DFT results

At the LDA level, a (100)-oriented surface of Ti₂In₃ in P4/m (10.1-Å-thick slab) shows a work function of 4.06 eV.
At the r2SCAN+SOC level, the (110) surface of BaSrPt in F-43m (15.8 Å film) shows a work function of 2.32 eV.
According to r2SCAN, the (101) surface of AgRuO4 in I41/a (ending in O over O, Ru, O, O and Ag) has a work function of 6.32 eV.
According to r2SCAN, a (0001)-oriented surface of Ce₅AgSn₃ in P6₃/mcm (Ce₃Sn₃-terminated, with Ce₂Ag beneath) has a work function of 3.55 eV.